* LiCu₄(121) surface [I4/m, no. 87]: DFT (r2SCAN) electron work function 4.2 eV
* In₃Ga [Cmcm, no. 63]: DFT (r2SCAN) unscreened free-carrier plasma energy ħω_p 8.66 eV, minimum unscreened ħω_p over polarizations 8.48 eV, energy of the lowest-lying plasmon 11.54 eV, plasmonic figure of merit −ε′/ε″ at 633 nm 2.6, solar absorptance α_s (opaque) 10 %, T_vis of a 10 nm film 13 %